Within r2SCAN, Na2AcIn (Fm-3m) is found to have a magnetic moment of 0.00 μB/formula unit.